Simulation summary

CuAu8Sn2 (No. 71) | r2SCAN meta-GGA | average volume per atom 18.9 Å³ per atom
SrInSn2 (No. 123) | r2SCAN meta-GGA | hyperbolic window width 0.30 eV | avg. Im ε_inter for λ from 800 to 2500 nm 25
C8H10F3N3O4 (No. 1) | r²SCAN+rVV10 | computed Eg (direct) 4.42 eV
Mo2TiTe6 (No. 148) | HSE12s | computed Eg 0.00 eV
Rb2MgI4 (P21/m) | r2SCAN meta-GGA | density 3.57 g/cc | formation energy with respect to competing phases -8 meV/atom | energy of cohesion 2.69 eV per atom
Y2Au5Al8Si2 (No. 65) | r2SCAN meta-GGA | bulk modulus B 115 GPa
Mn2CrSn (No. 216) | PBEsol+DMFT | largest paramagnetic-state d-shell local moment at long times 3.950 μB | largest instantaneous d-electron local moment 4.102 μB
VNIF3 (No. 2) | r²SCAN+D3(BJ) | softest optical mode frequency at q = 0 (negative if unstable) 47.01 cm-1 | ε∞ (isotropic average) 3.507 | orientationally averaged refractive index in the long-wavelength limit 1.873
SrCoIrGe2 (No. 119) | HSE06 hybrid DFT | maximum absolute local magnetic moment on Co (atomic-sphere integration) 1.60 μB
Ta2NbMoP4 (No. 25) | SCAN (remark: doubtful: it includes the strain energy of another functional's geometry) | formation energy from the elements -0.91 eV per atom
TiMoS4 (R3m) | r²SCAN+D3(BJ) (remark: without LO-TO splitting) | highest-frequency Γ mode without LO–TO splitting 455 cm-1
TaV2O6 (No. 1) | r²SCAN+U | average volume per atom 11.4 Å³ per atom
La3CO2 (No. 71) | r2SCAN meta-GGA | imaginary dielectric function ε2 (interband only) at 3 eV 2.8 | imaginary dielectric function ε2 (interband only) at 5 eV 3.9
Fm-3m ThO2(110) on P21/c LaTaO4(100) | r²SCAN+rVV10 | separation work 2.53 J/m² | shortest interatomic distance across the interface 2.37 Å | interface dipole -0.883 eV
CaMgZnF6 (No. 163), positive charge carriers (holes) | r²SCAN + SOC (remark: The holes are so heavy that they may hop rather than move in bands, which the calculation assumes) | S (600 K, doping 1e+18 cm⁻³) 884 uV/K | S (600 K, doping 1e+19 cm⁻³) 686 uV/K | S (600 K, doping 1e+20 cm⁻³) 487 uV/K | S (600 K, doping 1e+21 cm⁻³) 288 uV/K
Ca3SeC3 (No. 187) | r2SCAN meta-GGA | average volume per atom 19.1 Å³ per atom